DFT results

Within r2SCAN, BaIrCuZn (space group R3m) is found to have a partial DOS of Ba 5d states at EF per eV and Ba atom of 0.46, a partial DOS of Ir 5d states at EF per eV and Ir atom of 0.67, a partial DOS of Cu 3d states at EF per eV and Cu atom of 0.15 and a partial DOS of Zn 3d states at EF per eV and Zn atom of 0.022.
C12H6N2S3 (space group P-1) was studied in r²SCAN+rVV10, where its energy above hull (E_hull) equals 272 meV atom⁻¹, its E_coh per atom equals 5.32 eV atom⁻¹ and its crystallographic density Dx equals 1.65 g/cm3.